Within RPBE, B20 FeGe (P213) is found to have a net moment per formula unit of 1.1 μB.
cubic TlPd3 (Pm-3m) was studied in r²SCAN, where its magnetic moment equals 0.00 μB per formula unit.
Within r²SCAN, Eu2Au2Cd (Immm) is found to have a net magnetic moment of 14.4 μB per formula unit.
Within GGA-PBEsol, trigonal Ta5C4SCl (P3m1) is found to have a total magnetic moment of 0.00 μB/formula unit.
orthorhombic AlYO3 (Pbcm) was studied in r²SCAN, where its net magnetic moment per formula unit equals 0.00 μB.
tetragonal TaSr2O4 (I4/mmm) was studied in r2SCAN+rVV10, where its total spin moment equals 0.00 μB/formula unit.
Within r²SCAN, orthorhombic Ir13Mn3 (Amm2) (remark: not the ground state) is found to have a net magnetic moment per formula unit of 8.84 μB.
tetragonal MoNa2F5 (P4/mmm) was studied in r²SCAN (remark: not the ground state), where its magnetic moment per formula unit equals 3.00 μB.
orthorhombic TaRbF6 (Cmcm) was studied in r²SCAN, where its total spin moment per formula unit equals 0.00 μB.
Within r²SCAN, cubic AuRuSc2 (Fm-3m) is found to have a magnetic moment of 0.00 μB/formula unit.
Within r2SCAN+rVV10, Cd2Zn2Te3Se (C2) is found to have a magnetic moment of 0.00 μB per formula unit.
rhombohedral CrRbTe2 (R3m) was studied in optB86b-vdW+U, where its magnetic moment equals 3.0 μB/formula unit.
InGaAlSb3 (Imm2) was studied in r2SCAN+rVV10, where its net moment per formula unit equals 0.00 μB.
cubic Sn3Sr24CO32 (Pm-3m) was studied in r2SCANh, where its total spin moment per formula unit equals 0.00 μB.
Within GGA-PBEsol, orthorhombic NbNiBa4O8 (Cmmm) (remark: another spin order may be lower) is found to have a net moment of 1.00 μB/formula unit.
triclinic MnNaKSe3 (P-1) was studied in r2SCAN+rVV10, where its total magnetic moment equals 3.0 μB/formula unit.